First-principles data

1. Nb₄SiB₄ (Immm): PBE conventional cell volume 208.6 Å³, number of atoms in the cell 18
2. TaSiC₂ (P6₃mc): PBEsol unit-cell volume 97.37 Å³, number of atoms in the cell 8
3. RbPSe₃ (P3₁21): r2SCAN+rVV10 cell volume V (Z = 6) 892.2 Å³, volume per atom 29.74 Å³
4. ZnSn₂Te (R3m): HSE06 unit cell volume (hexagonal axes) 391.4 Å³, number of formula units Z 3